Calculated properties

Q: What does r2SCAN give for Ti4GaC3 (P63/mmc)?
A: The plasma frequency ωp is 3.1 eV, the rms Fermi velocity √⟨v_F²⟩ is 0.46 ×10⁶ m/s, the ħω_ln is 25 meV, the α²F(ω)/ω-weighted RMS phonon energy is 40 meV, the Eliashberg function moment 2∫ω α²F(ω) dω is 320 meV² and the phonon energy at which the cumulative electron-phonon coupling λ(ω) reaches half its total is 27 meV.